Simulation summary

intermetallic RuBe2 (No. 189)
functional: DFT-r2SCAN
unit cell volume: 85.50 Å³
number of formula units Z: 3